Calculated properties

Q: What does HSE06 with spin–orbit coupling give for p-type conduction in cesium titanium fluoride (Cs<sub>3</sub>TiF<sub>7</sub>) in P4/mbm?
A: The thermopower S with 1e+18 carriers/cm³ at 300 K is 797 μV/K, the thermopower S with 1e+19 carriers/cm³ at 300 K is 599 μV/K, the thermopower S with 1e+20 carriers/cm³ at 300 K is 400 μV/K and the thermopower S with 1e+21 carriers/cm³ at 300 K is 198 μV/K.

Q: What does r2SCAN with spin–orbit coupling give for p-type conduction in Lu<sub>2</sub>O<sub>2</sub>(O<sub>2</sub>) in C2/m?
A: The thermopower S with 1e+18 carriers/cm³ at 300 K is 658 μV/K, the thermopower S with 1e+19 carriers/cm³ at 300 K is 460 μV/K, the thermopower S with 1e+20 carriers/cm³ at 300 K is 264 μV/K and the thermopower S with 1e+21 carriers/cm³ at 300 K is 96 μV/K.

Q: What does HSE06 with spin–orbit coupling give for electrons in AgBiZnO4 in Imma?
A: The thermopower S with 1e+18 carriers/cm³ at 300 K is -324 μV/K, the thermopower S with 1e+19 carriers/cm³ at 300 K is -146 μV/K and the thermopower S with 1e+20 carriers/cm³ at 300 K is -42 μV/K.

Q: What does HSE06 with spin–orbit coupling give for n-type carriers in ordered BaZr<sub>0.5</sub>Ti<sub>0.5</sub>O<sub>3</sub> in Fm-3m?
A: The thermopower S with 1e+18 carriers/cm³ at 300 K is -594 μV/K, the thermopower S with 1e+19 carriers/cm³ at 300 K is -397 μV/K, the thermopower S with 1e+20 carriers/cm³ at 300 K is -212 μV/K and the thermopower S with 1e+21 carriers/cm³ at 300 K is -77 μV/K.

Q: What does HSE06 with spin–orbit coupling give for n-type carriers in lanthanum tantalum oxide (LaTa<sub>3</sub>O<sub>9</sub>) in P2<sub>1</sub>/m?
A: The thermopower S with 1e+18 carriers/cm³ at 300 K is -504 μV/K, the thermopower S with 1e+19 carriers/cm³ at 300 K is -310 μV/K, the thermopower S with 1e+20 carriers/cm³ at 300 K is -152 μV/K and the thermopower S with 1e+21 carriers/cm³ at 300 K is -50 μV/K.

Q: What does HSE06 with spin–orbit coupling give for p-type conduction in La<sub>2</sub>NSeF in C2/m?
A: The thermopower S with 1e+18 carriers/cm³ at 300 K is 694 μV/K, the thermopower S with 1e+19 carriers/cm³ at 300 K is 495 μV/K, the thermopower S with 1e+20 carriers/cm³ at 300 K is 300 μV/K and the thermopower S with 1e+21 carriers/cm³ at 300 K is 117 μV/K.

Task: estimate the HSE06 with spin–orbit coupling result for p-type conduction in BaAg<sub>2</sub>GeSe<sub>3</sub>S in P1.
Answer: thermopower S with 1e+18 carriers/cm³ at 300 K 374 μV/K, thermopower S with 1e+19 carriers/cm³ at 300 K 186 μV/K and thermopower S with 1e+20 carriers/cm³ at 300 K 56 μV/K

Q: What does r2SCAN with spin–orbit coupling give for p-type conduction in cubic CdF<sub>2</sub>?
A: The thermopower S with 1e+18 carriers/cm³ at 300 K is 802 μV/K, the thermopower S with 1e+19 carriers/cm³ at 300 K is 604 μV/K, the thermopower S with 1e+20 carriers/cm³ at 300 K is 406 μV/K and the thermopower S with 1e+21 carriers/cm³ at 300 K is 214 μV/K.

Q: What does HSE06 with spin–orbit coupling give for n-type carriers in indium selenide (InSe<sub>2</sub>) in C2/m?
A: The thermopower S with 1e+18 carriers/cm³ at 300 K is -292 μV/K, the thermopower S with 1e+19 carriers/cm³ at 300 K is -120 μV/K, the thermopower S with 1e+20 carriers/cm³ at 300 K is -55 μV/K and the thermopower S with 1e+21 carriers/cm³ at 300 K is -40 μV/K.

Q: What does r2SCAN with spin–orbit coupling give for n-type carriers in dehydroxylated pyrophyllite (Al<sub>2</sub>Si<sub>4</sub>O<sub>11</sub>)?
A: The thermopower S with 1e+18 carriers/cm³ at 300 K is -406 μV/K, the thermopower S with 1e+19 carriers/cm³ at 300 K is -215 μV/K and the thermopower S with 1e+20 carriers/cm³ at 300 K is -69 μV/K.

Task: estimate the r2SCAN with spin–orbit coupling result for electrons in Ag2S in Cmcm.
Answer: thermopower S with 1e+18 carriers/cm³ at 300 K -397 μV/K, thermopower S with 1e+19 carriers/cm³ at 300 K -205 μV/K, thermopower S with 1e+20 carriers/cm³ at 300 K -60 μV/K and thermopower S with 1e+21 carriers/cm³ at 300 K -39 μV/K

Q: What does r2SCAN with spin–orbit coupling give for p-type conduction in cubic NiP<sub>2</sub> in Pa-3 (remark: The undoped crystal's own electrons and holes change the coefficient by 10 μV/K or more up to 10²⁰ per cm³ at 300 K, up to 10²⁰ at 600 K and up to 10²¹ at 900 K, and the second set's often at heavier doping and lower temperature too. Those values hang on the overlap, and on giving electrons and holes the same relaxation time. r2SCAN can close a real gap. HSE06 gives these bands no gap)?
A: The thermopower S with 1e+18 carriers/cm³ at 300 K is 86 μV/K, the thermopower S with 1e+19 carriers/cm³ at 300 K is 88 μV/K, the thermopower S with 1e+20 carriers/cm³ at 300 K is 98 μV/K and the thermopower S with 1e+21 carriers/cm³ at 300 K is 54 μV/K.

Task: estimate the r2SCAN with spin–orbit coupling result for p-type conduction in silver tantalum fluoride (AgTaF<sub>6</sub>) in R-3 (remark: The holes are so heavy that they may hop rather than move in bands, which the calculation assumes).
Answer: thermopower S with 1e+18 carriers/cm³ at 300 K 849 μV/K, thermopower S with 1e+19 carriers/cm³ at 300 K 651 μV/K, thermopower S with 1e+20 carriers/cm³ at 300 K 452 μV/K and thermopower S with 1e+21 carriers/cm³ at 300 K 254 μV/K

Task: estimate the r2SCAN with spin–orbit coupling result for n-type carriers in barium calcium bismuth arsenide (BaCa<sub>2</sub>BiAs) in P4mm.
Answer: thermopower S with 1e+18 carriers/cm³ at 300 K -338 μV/K, thermopower S with 1e+19 carriers/cm³ at 300 K -171 μV/K, thermopower S with 1e+20 carriers/cm³ at 300 K -86 μV/K and thermopower S with 1e+21 carriers/cm³ at 300 K -47 μV/K

Q: What does r2SCAN with spin–orbit coupling give for n-type carriers in Na<sub>3</sub>CaMg<sub>3</sub>AlF<sub>14</sub> in R-3m?
A: The thermopower S with 1e+18 carriers/cm³ at 300 K is -421 μV/K, the thermopower S with 1e+19 carriers/cm³ at 300 K is -229 μV/K and the thermopower S with 1e+20 carriers/cm³ at 300 K is -76 μV/K.

Task: estimate the r2SCAN with spin–orbit coupling result for electrons in SrLu2O4 in Pnma.
Answer: thermopower S with 1e+18 carriers/cm³ at 300 K -456 μV/K, thermopower S with 1e+19 carriers/cm³ at 300 K -262 μV/K, thermopower S with 1e+20 carriers/cm³ at 300 K -98 μV/K and thermopower S with 1e+21 carriers/cm³ at 300 K -24 μV/K

Task: estimate the r2SCAN with spin–orbit coupling result for holes in CaAgAs in P-62m (remark: The undoped crystal's own electrons and holes change the coefficient by 10 μV/K or more up to 10¹⁸ per cm³ at 300 K, up to 10¹⁹ at 600 K and up to 10¹⁹ at 900 K, and the second set's often at heavier doping and lower temperature too. Those values hang on the gap, and on giving electrons and holes the same relaxation time. r2SCAN usually makes a gap too narrow. HSE06 gives these bands a gap of 0.07 eV).
Answer: thermopower S with 1e+18 carriers/cm³ at 300 K 98 μV/K, thermopower S with 1e+19 carriers/cm³ at 300 K 119 μV/K and thermopower S with 1e+20 carriers/cm³ at 300 K 34 μV/K

Task: estimate the r2SCAN with spin–orbit coupling result for n-type carriers in intermetallic TaGa<sub>3</sub> in I4/mmm (remark: The undoped crystal's own electrons and holes change the coefficient by 10 μV/K or more up to 10²¹ per cm³ at 300 K, up to 10²¹ at 600 K and up to 10²¹ at 900 K, and the second set's often at heavier doping and lower temperature too. Those values hang on the overlap, and on giving electrons and holes the same relaxation time. HSE06 gives these bands no gap).
Answer: thermopower S with 1e+18 carriers/cm³ at 300 K -16 μV/K, thermopower S with 1e+19 carriers/cm³ at 300 K -16 μV/K, thermopower S with 1e+20 carriers/cm³ at 300 K -19 μV/K and thermopower S with 1e+21 carriers/cm³ at 300 K -28 μV/K

Task: estimate the r2SCAN with spin–orbit coupling result for p-type conduction in Al<sub>2</sub>TeS<sub>2</sub> in I4<sub>1</sub>md.
Answer: thermopower S with 1e+18 carriers/cm³ at 300 K 708 μV/K, thermopower S with 1e+19 carriers/cm³ at 300 K 510 μV/K, thermopower S with 1e+20 carriers/cm³ at 300 K 312 μV/K and thermopower S with 1e+21 carriers/cm³ at 300 K 115 μV/K

Q: What does HSE06 with spin–orbit coupling give for p-type conduction in As<sub>2</sub>SeS<sub>2</sub> in R-3m?
A: The thermopower S with 1e+18 carriers/cm³ at 300 K is 604 μV/K, the thermopower S with 1e+19 carriers/cm³ at 300 K is 407 μV/K, the thermopower S with 1e+20 carriers/cm³ at 300 K is 217 μV/K and the thermopower S with 1e+21 carriers/cm³ at 300 K is 83 μV/K.

Q: What does HSE06 with spin–orbit coupling give for p-type conduction in Ba<sub>2</sub>TeSe<sub>2</sub> in I4/mmm?
A: The thermopower S with 1e+18 carriers/cm³ at 300 K is 511 μV/K, the thermopower S with 1e+19 carriers/cm³ at 300 K is 322 μV/K, the thermopower S with 1e+20 carriers/cm³ at 300 K is 191 μV/K and the thermopower S with 1e+21 carriers/cm³ at 300 K is 70 μV/K.

Task: estimate the r2SCAN with spin–orbit coupling result for p-type conduction in alpha-Zr<sub>2</sub>O(PO<sub>4</sub>)<sub>2</sub>.
Answer: thermopower S with 1e+18 carriers/cm³ at 300 K 708 μV/K, thermopower S with 1e+19 carriers/cm³ at 300 K 510 μV/K, thermopower S with 1e+20 carriers/cm³ at 300 K 313 μV/K and thermopower S with 1e+21 carriers/cm³ at 300 K 129 μV/K

Q: What does r2SCAN with spin–orbit coupling give for n-type carriers in aluminum vanadium oxide (AlVO<sub>4</sub>) in Cmcm?
A: The thermopower S with 1e+18 carriers/cm³ at 300 K is -813 μV/K, the thermopower S with 1e+19 carriers/cm³ at 300 K is -615 μV/K, the thermopower S with 1e+20 carriers/cm³ at 300 K is -418 μV/K and the thermopower S with 1e+21 carriers/cm³ at 300 K is -230 μV/K.

Q: What does r2SCAN with spin–orbit coupling give for p-type conduction in rubidium niobium oxide (RbNbO<sub>3</sub>) in P-1 (remark: The holes are so heavy that they may hop rather than move in bands, which the calculation assumes)?
A: The thermopower S with 1e+18 carriers/cm³ at 300 K is 694 μV/K, the thermopower S with 1e+19 carriers/cm³ at 300 K is 496 μV/K, the thermopower S with 1e+20 carriers/cm³ at 300 K is 297 μV/K and the thermopower S with 1e+21 carriers/cm³ at 300 K is 91 μV/K.

Task: estimate the HSE06 with spin–orbit coupling result for holes in scheelite-type CaMoO4 in I41/a.
Answer: thermopower S with 1e+18 carriers/cm³ at 300 K 737 μV/K, thermopower S with 1e+19 carriers/cm³ at 300 K 539 μV/K, thermopower S with 1e+20 carriers/cm³ at 300 K 344 μV/K and thermopower S with 1e+21 carriers/cm³ at 300 K 166 μV/K

Task: estimate the HSE06 with spin–orbit coupling result for p-type conduction in double perovskite Ca<sub>2</sub>InNbO<sub>6</sub>.
Answer: thermopower S with 1e+18 carriers/cm³ at 300 K 789 μV/K, thermopower S with 1e+19 carriers/cm³ at 300 K 590 μV/K, thermopower S with 1e+20 carriers/cm³ at 300 K 392 μV/K and thermopower S with 1e+21 carriers/cm³ at 300 K 195 μV/K

Task: estimate the r2SCAN with spin–orbit coupling result for n-type carriers in strontium gold tin selenide (SrAu<sub>2</sub>SnSe<sub>4</sub>) in I222 (remark: The undoped crystal's own electrons and holes change the coefficient by 10 μV/K or more up to 10¹⁸ per cm³ at 900 K, and the second set's often at heavier doping and lower temperature too. Those values hang on the gap, and on giving electrons and holes the same relaxation time. r2SCAN usually makes a gap too narrow. HSE06 gives these bands a gap of 1.28 eV).
Answer: thermopower S with 1e+18 carriers/cm³ at 300 K -411 μV/K, thermopower S with 1e+19 carriers/cm³ at 300 K -227 μV/K, thermopower S with 1e+20 carriers/cm³ at 300 K -106 μV/K and thermopower S with 1e+21 carriers/cm³ at 300 K -63 μV/K

Q: What does r2SCAN with spin–orbit coupling give for p-type conduction in palladium scandium oxide (Pd<sub>2</sub>Sc<sub>2</sub>O<sub>7</sub>) in Fd-3m?
A: The thermopower S with 1e+18 carriers/cm³ at 300 K is 740 μV/K, the thermopower S with 1e+19 carriers/cm³ at 300 K is 542 μV/K, the thermopower S with 1e+20 carriers/cm³ at 300 K is 345 μV/K and the thermopower S with 1e+21 carriers/cm³ at 300 K is 157 μV/K.

Task: estimate the r2SCAN with spin–orbit coupling result for p-type conduction in mercury beryllium sulfide (HgBeS<sub>2</sub>) in Pna2<sub>1</sub>.
Answer: thermopower S with 1e+18 carriers/cm³ at 300 K 539 μV/K, thermopower S with 1e+19 carriers/cm³ at 300 K 345 μV/K, thermopower S with 1e+20 carriers/cm³ at 300 K 172 μV/K and thermopower S with 1e+21 carriers/cm³ at 300 K 68 μV/K

Q: What does HSE06 with spin–orbit coupling give for electrons in stibnite Sb2S3 in Pnma?
A: The thermopower S with 1e+18 carriers/cm³ at 300 K is -525 μV/K, the thermopower S with 1e+19 carriers/cm³ at 300 K is -329 μV/K, the thermopower S with 1e+20 carriers/cm³ at 300 K is -146 μV/K and the thermopower S with 1e+21 carriers/cm³ at 300 K is -18 μV/K.

Task: estimate the HSE06 with spin–orbit coupling result for electrons in BaCu2O2 in I41/amd.
Answer: thermopower S with 1e+18 carriers/cm³ at 300 K -381 μV/K, thermopower S with 1e+19 carriers/cm³ at 300 K -192 μV/K and thermopower S with 1e+20 carriers/cm³ at 300 K -59 μV/K

Task: estimate the HSE06 with spin–orbit coupling result for n-type carriers in ordered MgTe<sub>0.5</sub>Se<sub>0.5</sub> in Cm.
Answer: thermopower S with 1e+18 carriers/cm³ at 300 K -289 μV/K, thermopower S with 1e+19 carriers/cm³ at 300 K -118 μV/K and thermopower S with 1e+20 carriers/cm³ at 300 K -32 μV/K